Calculated properties

Crystal  Space group  experiment  Theory  Result
W₂NCl₈  P1̄, #2  -  r2SCAN+U+rVV10  density 4.12 g/cm³; decomposition energy (negative if stable) 40 meV/atom
CdZn3O4  Cm  -  DFT (PBEsol)  density 6.009 g/cm³; nearest-neighbor distance averaged over all atoms 1.996 Å; a 12.19 Å; b-axis lattice constant 3.310 Å; c 5.767 Å; lattice angle β of the conventional cell 117.8 degrees
FrCs₂AgAt₄  I4̄2m, #121  -  r2SCAN+rVV10  density 6.18 g/cm³; decomposition energy (negative if stable) 47 meV/atom
D022 NbPd₃  -  -  r2SCAN meta-GGA  density 11.21 g/cm³; decomposition energy (negative if stable) -41 meV/atom; E_coh per atom 5.12 eV/atom; density of states at the Fermi level 0.46 per eV per atom
ZrOS  P6₃mc, #186  ZrOS (phase not stated): density 4.87 g/cm³  DFT (PBE)  density 3.97 g/cm³; decomposition energy (negative if stable) 168 meV/atom; E_coh per atom 6.47 eV/atom
Ca2Pd2H5  P4/mmm  -  r2SCAN+rVV10  density 5.00 g/cm³; decomposition energy (negative if stable) 3 meV/atom; E_coh per atom 3.38 eV/atom; density of states at the Fermi level 0.15 per eV per atom
Na₂MgCl₄  Pbam, #55  -  DFT (PBE)  density 2.18 g/cm³; decomposition energy (negative if stable) 13 meV/atom; E_coh per atom 3.20 eV/atom
Y₂Be₂SiO₇  P2₁, #4  Y2Be2SiO7 (P-421m): density 4.28 g/cm³  DFT-LDA  density 4.53 g/cm³
Na2AgAs  Cmcm  -  r2SCAN+rVV10  density 4.27 g/cm³; decomposition energy (negative if stable) -50 meV/atom; E_coh per atom 2.57 eV/atom
Ga3Al3O6N2  R-3m  -  r2SCAN meta-GGA  density 5.05 g/cm³; E_coh per atom 5.47 eV/atom
scheelite-type ZrGeO₄  -  -  r2SCAN meta-GGA  density 6.02 g/cm³; decomposition energy (negative if stable) -15 meV/atom; E_coh per atom 6.29 eV/atom
TiPtZn₂  F4̄3m, #216  -  r2SCAN meta-GGA  density 10.67 g/cm³; decomposition energy (negative if stable) 10 meV/atom; E_coh per atom 3.93 eV/atom; density of states at the Fermi level 0.38 per eV per atom
AgTiO2F  Ima2  -  optB86b-vdW  density 5.86 g/cm³; decomposition energy (negative if stable) 32 meV/atom
orthorhombic perovskite BaCeO₃  Pnma, #62  density 6.355 g/cm³ (perovskite type, X-ray cell volume)  r2SCAN+U  density 6.30 g/cm³; decomposition energy (negative if stable) -37 meV/atom
Hf₂N₂S  Immm, #71  -  r2SCAN meta-GGA  density 8.36 g/cm³; decomposition energy (negative if stable) 44 meV/atom; E_coh per atom 7.00 eV/atom
Ca₂TiO₄  I4/mmm, #139  -  r2SCAN meta-GGA  density 3.69 g/cm³; decomposition energy (negative if stable) 39 meV/atom
Zn₃FeTe₄  P4̄3m, #215  -  DFT (PBE)  density 5.44 g/cm³; decomposition energy (negative if stable) 109 meV/atom; E_coh per atom 2.51 eV/atom; density of states at the Fermi level 0.78 per eV per atom
Rb₄Cl₃F  Pm3̄m, #221  -  DFT (PBEsol)  density 2.975 g/cm³; nearest-neighbor distance averaged over all atoms 3.194 Å; a 6.389 Å; average distance d_avg from Cl to the 6 nearest atoms 3.194 Å; average distance d_avg from F to the 6 nearest atoms 3.194 Å
RbCdCl₃  Pnma, #62  -  r2SCAN+rVV10  density 3.80 g/cm³; decomposition energy (negative if stable) -26 meV/atom; E_coh per atom 3.05 eV/atom
rhombohedral RbGeI₃  R3m, #160  -  r2SCAN+rVV10  density 4.34 g/cm³; decomposition energy (negative if stable) 33 meV/atom; E_coh per atom 2.71 eV/atom
TeI₂  C2/m, #12  -  r2SCAN+rVV10  density 5.32 g/cm³; decomposition energy (negative if stable) 76 meV/atom; E_coh per atom 1.84 eV/atom
ThPdSn  R3m, #160  -  r2SCAN meta-GGA  density 10.10 g/cm³; decomposition energy (negative if stable) 47 meV/atom; E_coh per atom 5.34 eV/atom; density of states at the Fermi level 0.04 per eV per atom
GaO(OH)  R3m, #160  GaO(OH) (orthorhombic, Pnma): density 5.2 g/cm³  r2SCAN+rVV10  density 4.90 g/cm³; decomposition energy (negative if stable) 31 meV/atom; E_coh per atom 4.52 eV/atom
KNa₂MnH₅  I4/mcm, #140  -  r2SCAN meta-GGA  density 1.85 g/cm³; E_coh per atom 2.18 eV/atom
Rb₂CdI₂Cl₂  I4/mmm, #139  -  DFT (PBEsol)  density 4.098 g/cm³; nearest-neighbor distance averaged over all atoms 2.944 Å; a 5.287 Å; c 17.63 Å; mean nearest-neighbor distance dNN(Cl) 2.644 Å; mean nearest-neighbor distance dNN(I) 2.887 Å
Nb3NiSi3  Immm  -  DFT (PBEsol)  density 6.78 g/cm³; density of states at the Fermi level 0.22 per eV per atom
AgO  I4₁/a, #88  AgO (P21/c): density 7.483 g/cm³ (298 K)  r2SCAN meta-GGA  density 7.65 g/cm³; decomposition energy (negative if stable) -33 meV/atom; E_coh per atom 3.01 eV/atom
GdCu₄In  F4̄3m, #216  -  r2SCAN meta-GGA  density 9.34 g/cm³; E_coh per atom 3.94 eV/atom; density of states at the Fermi level 0.03 per eV per atom
HgMoO₄  P2/c, #13  -  r2SCAN+D4  density 7.74 g/cm³
scheelite-type CaMoO4  I41/a  density 4.22 g/cm³ (powellite)  r2SCAN meta-GGA  density 4.28 g/cm³; decomposition energy (negative if stable) -184 meV/atom; E_coh per atom 5.92 eV/atom
RbAg₂FeV₂O₈  P3̄, #147  -  r2SCAN+U  density 5.07 g/cm³; decomposition energy (negative if stable) -12 meV/atom
colquiriite-type LiCaCoF₆  -  -  r2SCAN meta-GGA  density 3.47 g/cm³; decomposition energy (negative if stable) -4 meV/atom; E_coh per atom 4.62 eV/atom